First-principles data

SrCu2Ga (R-3m) | r2SCAN+rVV10 | B_0 63 GPa
NiCu2Al (I4/mmm, no. 139) | GGA-PBEsol | B_0 169 GPa
BaPd2Se4 (P21/m) | r2SCAN+rVV10 | B_0 46 GPa
BaPb (Cmcm, no. 63) | r²SCAN | B_0 27 GPa